DFT results

With r2SCAN, we obtain for cubic VCr3 (Fm-3m) a smallest chromium–chromium separation d_min of 2.55 Å and a V–Cr nearest-neighbor distance of 2.55 Å.